Calculated properties

## Nb2CoN3 (P63/mcm)
r2SCAN meta-GGA results
K0: 284 GPa

## SnNb2Ta (P4/mmm)
r2SCAN meta-GGA results
Ta 5d partial density of states at the Fermi level per eV per Ta atom: 0.49
Nb 4d partial density of states at the Fermi level per eV per Nb atom: 0.91
Sn 5s partial density of states at the Fermi level per eV per Sn atom: 0.029
Sn 5p partial density of states at the Fermi level per eV per Sn atom: 0.090

## Y3Cu4Ga4 (Immm)
r2SCAN meta-GGA results
distance between nearest copper atoms: 2.48 angstrom
nearest-neighbour Cu–Ga distance: 2.50 angstrom
nearest-neighbour Y–Ga distance: 2.98 angstrom

## Al2NbHf3 (P-3m1)
r2SCAN meta-GGA results
nearest-neighbour Hf–Al distance: 2.78 angstrom
nearest-neighbour Hf–Nb distance: 2.87 angstrom

## NpK2Te3 (C2/m)
HSE06 hybrid DFT results
calculated energy band gap: 1.75 eV

## C4H16Cl2N8NiS4 (I4)
r2SCAN+rVV10 results
energy above hull (E_hull): 67 meV atom⁻¹
cohesive energy (E_coh): 3.96 eV/atom
crystal density: 1.81 g/cm³

## Y4Ir7Si6 (Im-3m)
GGA-PBEsol results
density of states within about 0.4 eV of the Fermi energy: 0.411 states/eV per atom
isotropic shear modulus μ (Hill approximation): 110.3 GPa
isotropic Young's modulus in the Voigt–Reuss–Hill (VRH) scheme: 274.9 GPa
c11: 303.2 GPa
c12: 119.7 GPa
c44: 124.7 GPa

## C12H12N2O3 (P-1)
r2SCAN+rVV10 results
44 component of the elastic stiffness tensor in Voigt notation: 3.6 GPa
55 component of the elastic stiffness tensor in Voigt notation: 9.6 GPa
66 component of the elastic stiffness tensor in Voigt notation: 4.4 GPa
14 component of the elastic stiffness tensor in Voigt notation: 0.4 GPa
15 component of the elastic stiffness tensor in Voigt notation: 0.2 GPa
16 component of the elastic stiffness tensor in Voigt notation: 0.3 GPa

## CuIrCa (Imma)
r2SCAN meta-GGA results
shear modulus of elasticity: 51.2 GPa
E-modulus: 135 GPa
Poisson coefficient: 0.32
crystal density: 9.59 g/cm³
bulk modulus B: 120 GPa
universal anisotropy factor AU: 0.49

## Tl2Mn(SO4)2·6H2O (P21/c)
r2SCAN+U+rVV10 and HSE06 results
ε(0): 8.2

## CaKIBr2 (Cmcm)
r2SCAN+rVV10 results
electron effective mass along a: 0.45 m0
b-axis electron effective mass: 1.1 m0
effective mass of electrons along the crystallographic c axis: 2.4 m0

## In2GeTe4 (I-42m), holes
r2SCAN + spin-orbit coupling results
remark: The undoped crystal's own electrons and holes change the coefficient by 10 μV/K or more up to 10¹⁹ per cm³ at 300 K, up to 10²⁰ at 600 K and up to 10²⁰ at 900 K, and the second set's often at heavier doping and lower temperature too. Those values, of which some even have their sign reversed, hang on the gap, and on giving electrons and holes the same relaxation time. r2SCAN usually makes a gap too narrow. HSE06 gives these bands a gap of 0.29 eV
thermopower at 900 K for a doping level of 1e+18 cm⁻³: -36 uV/K
thermopower at 900 K for a doping level of 1e+19 cm⁻³: -26 uV/K
thermopower at 900 K for a doping level of 1e+20 cm⁻³: 70 uV/K
thermopower at 900 K for a doping level of 1e+21 cm⁻³: 93 uV/K

## SnHf2 (I4/mmm)
r2SCAN meta-GGA results
lowest optical-branch frequency at the BZ center (negative for an imaginary mode): 146.3 cm^-1

## TaPd2Te3 (P21/m)
r2SCAN+rVV10 results
V/N: 24.6 Å³ per atom

## Th2C (R-3m)
r2SCAN+D4 results
crystal density: 10.67 g/cm³
DOS at the Fermi level: 0.75 per eV per atom

## NiCoHfSi3 (R3m), platinum replacing nickel (PtNi), substitution level 1/4
SevenNet-l3i5 (machine-learned potential) results
energy of substitution: -0.90 eV

## TiRh2 (Pnma)
r2SCAN meta-GGA results
ρλ along the worst axis: 31.3 ×10⁻¹⁶ Ω m²

## KHSe (R3m)
HSE03 results
calculated smallest direct gap: 3.466 eV
hole conductivity effective mass (directional harmonic mean): 0.934 m0
isotropic shear modulus μ (Hill approximation): 4.91 GPa
isotropic Young's modulus in the Voigt–Reuss–Hill (VRH) scheme: 13.07 GPa
c11: 22.16 GPa
c12: 13.29 GPa

## ordered YRuGe0.5Si0.5 (P4mm), 4 GPa
GGA-PBEsol results
lowest optical-branch frequency at the BZ center (negative for an imaginary mode): 132.7 cm^-1

## ordered Hf0.8Zr0.2C(110) surface (I4/mmm), 4.6 Å slab
HSE06 hybrid DFT results
calculated energy band gap: 0.00 eV

## TaGa2SbO8 (Cmmm), at 600 kelvin
r2SCAN meta-GGA results
κL along a in a single 100 nm grain: 5.2 W/(m·K)
κL along b in a single 100 nm grain: 3.6 W/(m·K)
phonon thermal conductivity in the c direction inside one 100 nm grain: 7.0 W/(m·K)

## VMg4N4 (P-1)
r2SCAN meta-GGA results
hole effective mass mh* at 21° to the [1−10] axis: 2.3 m0
hole effective mass mh* at 21° to the [110] axis: 3.4 m0
mh at 8° to [001]: 7.8 m0

## Sr-terminated SrHfO3 (101) (orthorhombic perovskite type)–Ru (0001) interface
r2SCAN+rVV10 results
remark: this method failed a lab check: a work of adhesion's change between two substrates
ideal work of separation: 1.03 J/m2
metal–substrate work of adhesion Wa (not exceeding 2σ_metal): 1.03 J/m2
wetting angle: 133 °

## LaOs2Si2 (I4/mmm)
r2SCAN meta-GGA results
3p orbital population per Si atom (occupied states): 2.8
occupied Si 3p band centre relative to EF: -3.79 eV